| compound | symmetry | case | method | remark | result | expt. |
|---|---|---|---|---|---|---|
| SrPdP$_{2}$ | Cmcm | - | r²SCAN | - | ρλ along the worst axis 45.8 ×10⁻¹⁶ Ω m² | - |
| Ta$_{2}$CoNiIr$_{2}$Zn$_{2}$ | P$\bar{4}$m2 | - | r²SCAN + SOC | - | Co orbital moment for magnetization along the c axis 0.051 μ_B; Co orbital magnetic moment (spin quantization axis along a) 0.053 μ_B | - |
| AgIn$_{2}$SbTe$_{2}$ | Cmc2$_{1}$ | substitutional Sr impurity at the Ag site | HSE06 | - | donor level (1+/0) above E$_{v}$ 0.47 eV; donor level (1+/0) below E$_{c}$ 0.00 eV | - |
| TmAgSn | P6$_{3}$mc | - | r²SCAN | metallic, and in good metals electrons carry most of the heat | κ$_{el}$ at 300 K from the Wiedemann–Franz relation 26 W m-1 K-1; B/G ratio 1.78; compressional wave velocity 3.86 km s⁻¹; transverse speed of sound 2.19 km s⁻¹; Debye sound velocity v$_{D}$ 2.43 km s⁻¹; characteristic Debye temperature Θ 254 K; minimum lattice contribution to the thermal conductivity 0.57 W m-1 K-1 | - |
| MoO$_{2}$(NO$_{3}$)$_{2}$ (dioxomolybdenum(VI) nitrate) | P2$_{1}$/c | - | r²SCAN+rVV10 and r²SCAN | - | Fröhlich coupling constant α for electrons 5.40; conduction-band polaron binding energy 312 meV; average LO phonon energy 53 meV | - |
| Na$_{2}$GaTiCl$_{6}$ | P1 | - | r²SCAN+U+rVV10 | - | average electron effective mass 6.20 m0 | - |
| PbInBrF$_{2}$ | P2$_{1}$/m | - | r²SCAN+rVV10 | - | E_above_hull 96 meV per atom; atomisation energy per atom 3.60 eV per atom; volumetric mass density 6.02 g/cc; E$_{form}$ (SOC) -1.723 eV per atom | - |
| Y$_{2}$CoRu$_{3}$ | R$\bar{3}$m | - | r²SCAN | - | bulk modulus K 155 GPa | - |
| K2Sn2O5 | C2/m | - | r²SCAN | - | E$_{f}$ -1.71 eV per atom | - |
| ZrP$_{2}$S$_{6}$ | P4$_{2}$/m | substitutional Se impurity at the S site, lattice site 4j, frac. coords. 0.18 0.84 0, grown under conditions where the defect forms most readily | r²SCAN with HSE06 band edges | - | formation energy ΔE$_{f}$ with the Fermi level at the center of the bandgap -0.02 eV | - |
| Ag$_{2}$La$_{4}$HgSn | Pmmm | substitutional Pb impurity at the Sn site, 1-in-4 replacement | HSE06 | - | mean density of states in a window of roughly ±0.4 eV centred on E$_{F}$ 0.749 states/eV per atom | - |
| ordered CdSe$_{0.8}$S$_{0.2}$ | P3m1 | - | r²SCAN | - | electronic dielectric permittivity ε$_{el}$ (r2SCAN meta-GGA) 6.19 | - |
| ordered Hg$_{0.25}$Zn$_{0.75}$Te | Pmn2$_{1}$ | - | r²SCAN+rVV10 | - | phonon cutoff frequency 202 cm⁻¹; zone-center wavenumber ν$_{LO}$ of the highest longitudinal mode 202 cm⁻¹; average phonon frequency ⟨ω⟩ 117 cm⁻¹; Debye temp. (from avg. phonon frequency) 225 K; width of the largest phonon bandgap 18 cm⁻¹; vibrational energy at 0 K 21.8 meV per atom | - |
| BeCd2ZnS4 | R3m | +2.4% uniaxial strain along [11-20] | LAK | - | computed energy gap 2.39 eV | - |
| TiAuZn | P$\bar{6}$2m | - | r²SCAN | - | free-carrier plasma energy without interband screening 2.61 eV; lowest of the three principal unscreened plasma energies 1.35 eV; first (lowest) plasmon energy 13.05 eV; −ε$_{1}$/ε$_{2}$ at 633 nm 0.14; solar absorptance α$_{s}$ (opaque) 41 %; visible transmittance T$_{vis}$ at a film thickness of 10 nm 20 % | - |
| MgAl$_{2}$Te$_{2}$Se$_{2}$ | P1 | - | r²SCAN+rVV10 | - | Al–Se nearest-neighbor distance 2.41 Å; Mg–Se nearest-neighbor distance 2.59 Å; Al–Te nearest-neighbor distance 2.61 Å | - |
| ordered MgGe$_{0.5}$Si$_{0.5}$N$_{2}$ | I$\bar{4}$2m | - | PBEsol | - | average electron effective mass 0.29 m0 | - |
| PdPtIn | C2/m | - | r²SCAN | - | n(Pd 4d) per atom summed over filled states 9.3; occupied Pd 4d band center relative to the Fermi level -3.00 eV; n(Pt 5d) per atom summed over filled states 9.1; occupied Pt 5d band center relative to the Fermi level -3.00 eV; n(In 5s) per atom summed over filled states 1.1; occupied In 5s band center relative to the Fermi level -6.49 eV | - |
| In$_{4}$Al$_{4}$NAs$_{7}$ | R3m | - | PBEsol | without LO-TO splitting | highest optical phonon frequency at Γ 686 cm⁻¹ | - |
| La5RhS4 | I4/mmm | - | r²SCAN+rVV10 | - | n(La 5d) per atom summed over filled states 2.0; n(La 4f) per atom summed over filled states 0.2; occupied La 4f band center relative to the Fermi level -2.47 eV; n(Rh 4d) per atom summed over filled states 8.4; occupied Rh 4d band center relative to the Fermi level -2.53 eV; n(S 3p) per atom summed over filled states 4.5 | - |
| ordered In$_{0.5}$Al$_{0.5}$Sb | I$\bar{4}$2d | missing In atom | r²SCAN+rVV10 with HSE06 band edges | - | N$_{unpaired}$ (q = -2) 1; N$_{unpaired}$ (q = -3) 0.00 | - |
| NiCu2Zn5 | I4/mmm | - | r²SCAN | - | magnitude of e²qQ/h at the Cu site 9.54 MHz; highest Cu NQR frequency 4.77 MHz | - |
| Ge$_{2}$VO$_{6}$ | C2/c | - | spin-polarised G0W0@HSE06 (with r²SCAN+U's spin-orbit coupling added) | - | conduction-band-edge exchange splitting ΔE$_{ex}$ (G₀W₀/HSE06 + SOC) 0.51 eV; QP band gap E$_{g}$ (G0W0/HSE06, with SOC) 3.42 eV; HSE06+G0W0+SOC energy of the lowest empty d level relative to the conduction band minimum 0.00 eV | - |
| Sc3C2 | P3m1 | - | r²SCAN | - | rigidity modulus 66 GPa; elastic modulus 163 GPa | - |
| zinc-blende CdSe | F-43m | - | SCAN | - | lattice parameter a 6.114 Å | a = 6.06 Å (zincblende, 300 K) |
| Ca2Ni6SnC | R-3m | -1.2% biaxial strain in the (0001) plane | r²SCAN | - | strain-induced change in total energy 2.310 meV per atom; average in-plane stress (tensile positive) -2.136 GPa | - |
| Ba$_{4}$Ga$_{4}$SnSe$_{12}$ | P$\bar{4}$2$_{1}$c | at T = 300 K | r²SCAN+rVV10 | - | lattice thermal conductivity (κ$_{l}$) along [100] 0.73 W m-1 K-1; lattice thermal conductivity along the b axis 0.73 W m-1 K-1; c-axis phonon thermal conductivity k$_{ph}$ 1.3 W m-1 K-1 | - |
| 2H-vanadium(IV) selenide | P6$_{3}$/mmc | - | r²SCAN+D3(BJ) | without LO-TO splitting | highest optical phonon frequency at Γ 359 cm⁻¹ | - |
| Nb$_{2}$V$_{2}$CN$_{3}$ | P2/m | - | PBEsol | - | frequency of the lowest Γ-point optical mode (negative values denote imaginary frequencies) 194.8 cm⁻¹; electron-phonon mass enhancement parameter λ 0.396; average distance an electron travels between collisions at 300 K 5.029 nm | - |
| Mg2ZrCu | P4mm | - | r²SCAN | - | average net Bader charge per Mg atom 0.94 e; average net Bader charge per Zr atom -0.02 e; average net Bader charge per Cu atom -1.87 e | - |
| PuZn$_{2}$ | Fd$\bar{3}$m | - | r²SCAN | - | real permittivity ε′ at 633 nm -13; imaginary relative permittivity (2nk) at 633 nm 22 | - |
| Bi$_{10}$Mo$_{3}$O$_{24}$ | C2 | Bi interstitial, optimal growth conditions for forming the defect | r²SCAN with HSE06 band edges | further charges may be stable | energy of formation for net charge -1 with the electron chemical potential at the VBM 6.20 eV; energy of formation for net charge -2 with the electron chemical potential at the VBM 9.35 eV; energy of formation for net charge -3 with the electron chemical potential at the VBM 12.38 eV | - |